* BaSr2In6O12 (P-6): DFT-r2SCAN vibrational free energy at 50 K 54 meV atom⁻¹, vibrational free energy at 100 K 52 meV atom⁻¹, vibrational free energy at 200 K 41 meV atom⁻¹, vibrational free energy at 298 K 21 meV atom⁻¹, vibrational free energy at 600 K -78 meV atom⁻¹, vibrational free energy at 1000 K -267 meV atom⁻¹
* Ge2 Pt3 (Cmcm): DFT-r2SCAN (remark: has imaginary modes) minimum phonon frequency (negative if imaginary) -46 cm^-1, frequency of the highest phonon mode 241 cm^-1
* Cr1 Hf3 N8 Sc3 (R-3m): MACE-MPA-0 (machine-learned potential) frequency of the lowest Γ-point optical mode (negative values denote imaginary frequencies) 81.13 cm^-1
* ordered AgAlTe1.5S0.5 (C2), point defect Sr(Ag), under the most favorable growth conditions for the defect: r2SCAN+rVV10 with HSE06 band edges formation energy E_f of the defect with charge +1 for a Fermi level at the top of the valence band 0.77 eV, formation energy E_f of the defect with charge 0 for a Fermi level at the top of the valence band 2.87 eV, formation energy E_f of the defect with charge -1 for a Fermi level at the top of the valence band 4.62 eV
* ordered Ba0.5Sr0.5In0.25Ga0.75Al (I4mm): r2SCAN+D4 V/N 27.1 Å3/atom
* Co1 Cu2 (I4/mmm), (001) facet, 16.5 Å thick: DFT-PBEsol theoretical energy gap 0.00 eV
* As1 Na1 O5 V1 (P2_1/c): r2SCAN+U shortest V–O distance 1.65 Å, shortest As–O distance 1.69 Å, shortest Na–O distance 2.34 Å
* Mn3 Te4 Zn1 (I-42m): DFT-HSE06 theoretical lowest direct bandgap 2.79 eV, theoretical band-gap energy (incl. SOC) 2.55 eV
* C10H9BrN2O3 (P-1): r2SCAN+rVV10 shifted to the HSE06 gap theoretical E_onset − Eg 0.00 eV, direct-transition absorption onset at α = 10 × 10⁴ cm⁻¹ 2.90 eV, direct absorption coefficient at 589 nm 0.00 per μm, η_max of an ideal 0.5 μm thick solar cell (direct transitions only) 5.8 %
* Ca4 N4 Si1 (P2_1/c), point defect V(Ca), Wyckoff position 4e (0.35, 0.65, 0.23), at the chemical potential limit most favorable to the defect: r2SCAN with HSE06 band edges formation energy E_f of the defect with charge +2 for a Fermi level at the top of the valence band 2.60 eV, formation energy E_f of the defect with charge -1 for a Fermi level at the top of the valence band 4.56 eV, formation energy E_f of the defect with charge -2 for a Fermi level at the top of the valence band 5.74 eV
* ordered Mg0.2Cd0.8Se0.4Te0.6 (R3m): B3PW91 theoretical direct gap Eg,dir 1.556 eV
* Cl8 Fr3 Mn2 (C2/m): r2SCAN+U+rVV10 abs(m_spin) on Mn (SOC) 4.04 μ_B, total spin magnetic moment with spin-orbit coupling 9.00 μB per formula unit
* Mo5 Ru1 V6 (Immm): DFT-r2SCAN width of the photon-energy range with hyperbolic dispersion 0.00 eV, avg. Im ε_inter for λ from 800 to 2500 nm 42
* CsRbCaCl4 (I4mm): HSE06+BSE ground-state direct-exciton binding energy 1.083 eV, first bright exciton energy EX 5.335 eV, index of refraction n at a wavelength of 589 nm accounting for electron-hole attraction 1.748
* Ba2ZrPbO6 (Fm-3m), +1% uniaxial strain along [111], other dimensions held: MS0 strain-induced change in total energy 0.863 meV atom⁻¹, uniaxial stress (+ tensile, − compressive) 2.312 GPa
* ScPt3Ga2 (P63/mmc): DFT-r2SCAN optical absorption per unit volume of a small spherical particle in water between 400 and 700 nm 15 μm²/μm³, optical absorption per unit volume of a small spherical particle in water between 700 and 1350 nm 6.5 μm²/μm³